Crystal; Symmetry; Functional; Remark; Result
Hg2AsBr; R-3m; r2SCAN; -; "volume of the unit cell (hexagonal axes) 308.9 Å³; number of atoms in the cell 12"
alpha-cesium lead triiodide; -; SevenNet-0+D3(BJ) (machine-learned potential); -; "cell volume 250.2 Å³; number of atoms in the cell 5; volume per atom 50.04 Å³"
HfPdAgAl; F-43m; LDA; -; "unit-cell volume 258.5 Å³; number of atoms in the cell 16"
SrIrGe2; R-3m; PBEsol; -; unit cell volume (hexagonal axes, Z = 3) 247.7 Å³
Be2Si; Fm-3m; PET-OMAD-S (machine-learned potential); -; "volume of the unit cell (12 atoms) 145.8 Å³; volume per atom 12.15 Å³"
Mo2SSe3; P3m1; GFN1-xTB (tight binding); doubtful: it relaxed to a cell whose proportions differ from the given one's by over 8%; "conventional cell volume 117.5 Å³; number of formula units Z 1"
Bi2Au5F21; P-1; r2SCAN; -; "cell volume 873.0 Å³; number of formula units Z 2"
La2BiAs3; Imm2; r2SCAN+rVV10; -; volume of the unit cell (Z = 2) 347.8 Å³
BiNbO4; C2/c; HSE06; -; unit cell volume (24 atoms) 313.7 Å³
MnZn4Ga8; Immm; PBEsol; -; "cell volume 404.2 Å³; number of formula units Z 2; volume per atom 15.55 Å³"
MgNi5Sn; P4/mmm; HSE06; -; "unit cell volume 93.18 Å³; number of formula units Z 1"
orthorhombic barium disilicide; -; HSE06; -; "unit-cell volume (Z = 8) 698.2 Å³; volume per atom 29.09 Å³"